DFT results

AgMnIn4S8 in R3m, No. 160, at 600 K; r2SCAN (remark: metallic, and in good metals electrons carry most of the heat; the lattice part leaves out scattering by electrons, so may be too high); lattice thermal conductivity along the a axis within a single 100 nm grain: 0.91 W/(m·K); κ_L along b in a single 100 nm grain: 0.91 W/(m·K); c-axis lattice thermal conductivity of a single 100 nm grain: 0.87 W/(m·K)
TiMnRuAl in F-43m, No. 216, Mn-site Co (Co_Mn), 1 in 8; r2SCAN (remark: doubtful); substitution energy E_sub: -1.00 eV
Cs4Al2O4(O2) in C2/m; r2SCAN0; ΔE_f: -2.17 eV per atom
Ag2UBr6 in R-3, No. 148; r2SCAN+U; magnetization: 0.082 T
Ba2SrAl2As4 in C2/m, No. 12, at 300 K; r2SCAN+rVV10; lattice thermal conductivity along the a axis within a single 100 nm grain: 1.4 W/(m·K); κ_L along b in a single 100 nm grain: 3.0 W/(m·K); c-axis lattice thermal conductivity of a single 100 nm grain: 1.2 W/(m·K)
sulvanite-type copper vanadium telluride; r2SCAN; magnetic moment per atom: 0.00 μ_B/atom
ordered Sr0.25Ca0.75O in Cmmm, No. 65, carriers: electrons; a model fitted to full electron-phonon transport (PBEsol, on bands fitted to HSE06's); maximum n-type power factor (direction-averaged, from a model fitted to full matrix elements): 6.7 μW/(cm K²)
SrAgZnSn2 in I-4m2, No. 119; r2SCAN; ⟨q_Bader⟩(Sr): 1.41 e; ⟨q_Bader⟩(Ag): -0.41 e; ⟨q_Bader⟩(Zn): 0.04 e; ⟨q_Bader⟩(Sn): -0.52 e
ZnAlPS in R3m, No. 160; r2SCAN; ρ: 3.22 g/cm^3; energy above the convex hull of competing phases: -8 meV per atom; cohesive energy per atom: 3.72 eV per atom
CaGa2P2 in P63/mmc, No. 194; HSE06 + SOC; undoped conductivity σ along lattice vector a divided by scattering time τ at 600 K: 0.0041 ×10¹⁸ per Ω m s; undoped conductivity σ along lattice vector a divided by scattering time τ at 900 K: 0.086 ×10¹⁸ per Ω m s; conductivity-to-relaxation-time ratio (undoped, c direction, 600 K): 0.0065 ×10¹⁸ per Ω m s; conductivity-to-relaxation-time ratio (undoped, c direction, 900 K): 0.13 ×10¹⁸ per Ω m s
TlScSiS4 in P21/m; r2SCAN; hole mass along the b-axis: 0.52 m0; m*_h (17° off [101]): 8.2 m0; m*_h (2° off [10−1]): 13 m0
V4O9(OH) in Aem2, No. 39; HSE06; calculated E_gap: 2.05 eV
Sr2CuO3 (distrontium copper trioxide) in Immm, No. 71; r2SCAN; minimum optical phonon frequency ω_min at the Γ point (imaginary modes negative): 119.8 1/cm
CoPS (cobalt phosphosulphide) in Pmn21, No. 31; PBEsol; median of the energy distribution of optical transitions: 2.997 eV; total-energy difference E − E_Pca21: 15.23 meV per atom
BaScTe3 in Pnma, No. 62; r2SCAN+rVV10; V_zz(Ba): -1.22 ×10²¹ V/m²; asymmetry parameter of the electric field gradient at Ba: 0.64; magnitude of the Ba quadrupole coupling constant: 6.95 MHz; highest Ba NQR frequency: 3.70 MHz; V_zz(Sc): -1.38 ×10²¹ V/m²; asymmetry parameter of the electric field gradient at Sc: 0.63
BaLaAgTe2S in Cmcm, No. 63, p-type carriers; HSE06 + SOC; thermoelectric power at 300 K and a carrier density of 1e+18 cm⁻³: 484 μV/K; thermoelectric power at 300 K and a carrier density of 1e+19 cm⁻³: 296 μV/K; thermoelectric power at 300 K and a carrier density of 1e+20 cm⁻³: 138 μV/K; thermoelectric power at 300 K and a carrier density of 1e+21 cm⁻³: 36 μV/K
HgCu4 in I4/m, No. 87, -1% uniaxial strain along [110]; SG4; electronic DOS in a window of about ±0.2 eV centered on the Fermi energy: 0.286 states/eV per atom; E(ε) − E(0): 0.353 meV per atom; applied uniaxial stress (σ > 0 for tension): -0.574 GPa
ScAgZn14 in Amm2; r2SCAN; unscreened Drude plasma energy: 5.39 eV; smallest principal Drude plasma energy ħω_p: 4.89 eV; position of the lowest plasmon resonance: 12.50 eV; Q_LSP (−ε′/ε″) at 633 nm: 0.61; solar absorptivity of the opaque material: 23 %; visible light transmission (VLT) through a 10 nm film: 12 %
ordered Zn3Ga0.5Al0.5 in Cmmm, No. 65, P4/mmm order; r2SCAN; calculated E_gap: 0.00 eV
MnPd6Au2 in P-1; r2SCAN; V_zz(Mn): 0.41 ×10²¹ V/m²; asymmetry parameter of the electric field gradient at Mn: 0.68; magnitude of the Mn quadrupole coupling constant: 3.27 MHz; highest Mn NQR frequency: 0.912 MHz
ZnBeSe2 in I-42d, neutral Se vacancy; r2SCAN; vacancy-induced change in total magnetic moment: 0.00 Bohr magnetons
Sc4Si in P-1; r2SCAN; ρ: 3.08 g/cm^3; energy above the convex hull of competing phases: 93 meV per atom; cohesive energy per atom: 4.49 eV per atom; electronic DOS g(E_F): 0.67 per eV per atom
Y4Ag3Al in P4/mmm, No. 123; r2SCAN; Δ_SC: 0.069 meV; London length λ_L: 64 nm; coherence length ξ: 900 nm; phonon-enhanced Sommerfeld coefficient: 18 mJ/(K² mol of formula units); N_↑(E_F) + N_↓(E_F): 0.66 per eV per atom; intraband plasma frequency Ω_p: 3.7 eV
In0.6875Ga0.3125As0.5P0.5/InP on InP(110); HSE06 + SOC; CBO (second layer − the first layer): 0.178 eV; VBO (first layer − the second layer): 0.279 eV; calculated bandgap of the first layer: 0.928 eV; calculated bandgap of the second layer: 1.384 eV